O replacing N (O_N) in V3PdN in R-3m, rhombohedral (1 in 7) was studied in HSE06, where its energy of substitution equals -0.88 eV.